Simulation summary

| Formula | Space group | Method | Electronic heat capacity coefficient γ [mJ/(mol K²)] |
|---|---|---|---|
| tetragonal TiTaAl6 | P4/mmm | PBEsol+DMFT | 5.240 |
| cubic LuNi4Sn | F-43m | PBEsol+DMFT | 13.542 |